First-principles data

Rb2Sc2B2TeO10 [P21/c] by HSE06 with spin-orbit coupling => bandgap calculated using HSE06 with SOC 4.97 eV, HSE06 spin-splitting energy ΔE at the VBM 0.000 meV, HSE06 k-linear spin-splitting coefficient at the VBM 0.00 eV Å, Rashba contribution to the spin texture at the valence band edge (HSE06) 0.00 %, conduction-band-edge spin splitting calculated with HSE06 0.000 meV, HSE06 linear spin-splitting constant α$_{CBM}$ 0.00 eV Å